Calculated properties

## tetragonal Ag2CuGeTe4 (I-4, #82)
r2SCAN+rVV10 results
bandgap calculated with spin–orbit coupling (SOC): 0.00 eV

## orthorhombic barium magnesium fluoride BaMgF4 (Cmc21, #36)
r2SCAN meta-GGA results
remark: signs depend on the cell's orientation
frequency-doubling coefficient d31: -0.06 pm/V
frequency-doubling coefficient d32: 0.01 pm/V
frequency-doubling coefficient d33: 0.01 pm/V

## orthorhombic scandium tantalum oxide ScTaO4 (Pnc2, #30), Sc(Ta)
r2SCAN with HSE06 band edges results
E_ZPL (electron capture, initial charge -1): 3.88 eV
relaxation energy E_rel (electron capture, initial charge -1): 1.14 eV
mean energy of the phonons coupled to electron capture by a center of charge -1: 59 meV
lower limit on the Huang–Rhys factor for electron capture by a center of charge -1: 19.3
configuration-coordinate crossing-point barrier for electron capture by the -1 charge state: 1.66 eV
Eem (radiative e⁻ capture, initial charge -1): 2.75 eV

## P63/mmc titanium(0001) covered by P63/mmc boron nitride (0001)
r2SCAN+rVV10 results
remark: this method missed its lab check
ion-clamped dielectric constant of the film perpendicular to its plane: 2.73

## tetragonal Hf-V-Al compound HfVAl2 (P4/mmm, #123)
r2SCAN meta-GGA results
net magnetization: 0.0 Bohr magnetons per atom

## Sm2RuGe2 (C2/m)
HSE06 hybrid DFT results
remark: 4f levels left out
calculated band gap Eg: 0.0 eV

## orthorhombic barium chromium oxide Ba3CrO6 (Cmc21, #36)
r2SCAN + spin-orbit coupling results
remark: The undoped crystal's own electrons and holes change the coefficient by 10 μV/K or more up to 10¹⁸ per cm³ at 600 K and up to 10¹⁹ at 900 K, and the second set's often at heavier doping and lower temperature too. Those values hang on the gap, and on giving electrons and holes the same relaxation time. r2SCAN usually makes a gap too narrow. HSE06 gives these bands a gap of 1.86 eV
intrinsic conductivity normalised by the relaxation time τ at 600 K: 0.0020 ×10¹⁸ per Ω m s
intrinsic conductivity normalised by the relaxation time τ at 900 K: 0.050 ×10¹⁸ per Ω m s

## cubic scandium zinc carbide Sc3Zn3C (Fd-3m, #227)
r2SCAN meta-GGA results
Sc 3d contribution to N(EF) in states per eV per Sc atom: 0.74
Zn 3d contribution to N(EF) in states per eV per Zn atom: 0.011
C 2p contribution to N(EF) in states per eV per C atom: 0.10

## RaCuP2O7 (P-1)
r2SCAN meta-GGA results
conduction-band effective mass along a: 9.1 m₀

## rhombohedral BrLi4N (R-3m, #166)
DFT-LDA results
volume per atom: 13 Å^3/atom

## a-Ge49Te51
r2SCAN+rVV10 results
remark: a learned potential made the glass
volumetric mass density: 5.52 g cm⁻³

## cubic ordered Ta0.4375Nb0.5625 (Pm-3m, #221)
r2SCAN meta-GGA results
lightness (L*): 73
CIELAB a*: 4
color parameter b*: -4
CIELAB chroma: 6

## monoclinic HfO2 (P21/c), Al on Hf's site next to S on O's site
HSE06 hybrid DFT results
remark: Al_Hf–S_O(+7) has rearranged away from the named sites; the host may rearrange around Al_Hf–S_O(+7); Al_Hf–S_O(+7) may not be converged; a level of Al_Hf–S_O may be missing
metastable transition level ε(7+/6+) measured from the VBM: 1.41 eV
metastable transition level ε(7+/6+) measured down from the CBM: 4.28 eV

## monoclinic AmMnOTe2 (C2/m, #12)
r2SCAN meta-GGA results
stiffness matrix element C11: 121 GPa
stiffness matrix element C12: 50.5 GPa
stiffness matrix element C13: 38.3 GPa
stiffness matrix element C22: 106 GPa
stiffness matrix element C23: 49.1 GPa
stiffness matrix element C33: 59.6 GPa

## La3Co2Si2N3 (I4/mmm)
PBEsol+DMFT results
max. long-lived d moment (PM state): 0.064 μ_B
max. instantaneous d moment: 1.277 μ_B
quasiparticle mass renormalization: 1.137

## triclinic Bi6O20P4Sr (P-1, #2), F(O), site 2i at 0.32 0.91 0.9, in the growth that favours it most
r2SCAN with HSE06 band edges results
remark: further charges may be stable
formation energy E_f of the defect with charge +1 for a Fermi level at the top of the valence band: -2.42 eV
formation energy E_f of the defect with charge 0 for a Fermi level at the top of the valence band: 1.40 eV
formation energy E_f of the defect with charge -1 for a Fermi level at the top of the valence band: 5.15 eV

## Pd5InBi2 (I4/mmm)
r2SCAN meta-GGA results
DOS at EF: 0.33 per eV per atom

## orthorhombic B2Se4Zn (Pban, #50), (001) surface plane
r2SCAN+rVV10 results
surface energy σ: 0.1 J m⁻²

## trigonal hafnium tantalum tin sulfide Hf2TaSnS8 (P3m1, #156)
r2SCAN+D3(BJ) results
unit-cell parameter a: 3.572 Å
unit cell dimension c: 23.59 Å

## rhombohedral iron zinc indium nitride Fe6ZnInN2 (R-3m, #166)
r2SCAN meta-GGA results
stiffness matrix element C11: 277 GPa
stiffness matrix element C12: 125 GPa
stiffness matrix element C13: 95.4 GPa
stiffness matrix element C33: 250 GPa
stiffness matrix element C44: 60.0 GPa
stiffness matrix element C14: -0.7 GPa

## monoclinic strontium titanium oxide Sr2Ti2O5 (C2/m, #12)
r2SCAN+U results
logarithmic derivative of the magnetic moment with respect to volume: 1.07
bulk modulus under hydrostatic loading: 122 GPa

## Ti2PdAu3In2 (P-4m2)
r2SCAN meta-GGA results
remark: the magnetic order is undecided
highest magnetic moment on any atom: 0.32 μ_B
μ0M: 0.00 T
Fermi-level spin polarization magnitude: 0.00 %
magnetic energy difference ΔE = E_other − EFM (lowest-energy other order): 0.0 meV per magnetic atom

## monoclinic gadolinium cobalt oxide GdCo3O6 (C2/m, #12)
r2SCAN+U results
valence band effective density of states Nv at room temperature: 4.9e+20 cm^-3
E(VB) − E(VB−1) in the spin channel of the valence-band maximum: 0.13 eV
energy distance to the opposite-spin VBM: 0.03 eV

## hexagonal ordered Cs2.5Li0.5As (P63/mmc, #194)
r2SCAN+rVV10 results
average Bader volume of Cs: 42.6 Å3
average Bader volume of Li: 4.6 Å3
average Bader volume of As: 58.9 Å3